DFT results

compound & symmetry & method & shear modulus [GPa] & Young's modulus [GPa] & Poisson ratio & density [g/cm³] & hydrostatic bulk modulus [GPa] & universal anisotropy index \\
\hline
AgZrO(PO4) & C2/c & r²SCAN & 32.6 & 87.7 & 0.35 & 4.84 & 81.6 & 5.6 \\
Gd4RuCd & F-43m & r²SCAN & 24.9 & 65.1 & 0.31 & 8.69 & 56.8 & 0.04 \\
SrPtRhO$_6$ & P312, No. 149 & r²SCAN & 40.9 & 108 & 0.32 & 6.37 & 94.1 & 0.76 \\
Mg12RhZn6 & R-3 & r²SCAN & 21.3 & 56.4 & 0.33 & 3.69 & 53.6 & 2.5 \\